When Al2BiAs in I-42d is calculated with ensemble Monte Carlo (on r2SCAN's valleys corrected by HSE06), the drift velocity of electrons at 100 kV/cm is 0.95 10⁷ cm/s.